Calculations on scandium on the molybdenum site (site 2 of 2) in zinc molybdenum oxide Zn3Mo2O9 (space group P21/m) (on 1 of 4 sublattice sites) with r²SCAN yield a ⟨d⟩ from the doped site to its 4 NNs of 1.967 Å and a relative variation of the volume per atom of 0.233 %.